crystal, symmetry, case, functional, remark, result
C32H16I2N8Sn, P-1, -, r2SCAN+rVV10, -, nearest neighbours (C–H) 1.08 Å; nearest neighbours (C–N) 1.33 Å; nearest neighbours (C–C) 1.38 Å; nearest neighbours (Sn–N) 2.05 Å; nearest neighbours (Sn–I) 2.84 Å
monoclinic Eu2GeSe4, "P21/m, No. 11", -, r2SCAN+rVV10, -, "electrons per atom (filled shells, Eu 5d) 1.3; electrons per atom (filled shells, Eu 4f) 6.9; band centre from the valence band top (filled shells, Eu 4f) -0.19 eV; electrons per atom (filled shells, Ge 4s) 1.2; band centre from the valence band top (filled shells, Ge 4s) -10.97 eV; electrons per atom (filled shells, Ge 4p) 2.2"
monoclinic NpO5RbTi, "C2/c, No. 15", -, r2SCAN+U, -, "electrons per atom (filled shells, Rb 4p) 6.0; band centre from the valence band top (filled shells, Rb 4p) -9.25 eV; electrons per atom (filled shells, Np 6d) 1.5; band centre from the valence band top (filled shells, Np 6d) -3.82 eV; electrons per atom (filled shells, Np 5f) 3.6; band centre from the valence band top (filled shells, Np 5f) -1.70 eV"
cubic Ag3Se4V, "P-43m, No. 215", -, r2SCAN+rVV10, -, bulk modulus 24 GPa
Co4Cu5, I4/mmm, -, PBEsol, -, volume 11 Å³ per atom
SrNi2V2O8, I41cd, -, r2SCAN+U, -, magnetic moment 0.0 μB per atom
monoclinic NpO6Tl5, "C2/m, No. 12", -, r2SCAN shifted to the HSE06 gap, -, calculated onset above band gap 0.49 eV; onset of direct absorption at 10 per μm 3.58 eV; direct absorption at 589 nm 0.0094 per μm; efficiency of an ideal solar cell 0.5 μm thick by direct absorption 8.2 %
P42/mnm CrO2(100) on C2/m SrBi2O4(100), -, -, r2SCAN+rVV10, this method failed a lab check: work of separation, work of separation 0.43 J/m²
Sc3GeN, Pm-3m, at 6 GPa, WC, -, density of states within about 0.2 eV of the Fermi level 0.554 states/eV per atom
monoclinic ClIn5S5, "P21/m, No. 11", -, r2SCAN, -, strongest infrared line 195 cm-1; strongest infrared line's intensity 808 km/mol; total infrared intensity 4452 km/mol; highest polar longitudinal frequency 333 cm-1
tetragonal IrLaPSi, "P4/nmm, No. 129", -, optB88-vdW, -, density of states within about 0.2 eV of the Fermi level 0.352 states/eV per atom
orthorhombic Al6Co5, "Immm, No. 71", -, PBEsol, -, bulk modulus 171 GPa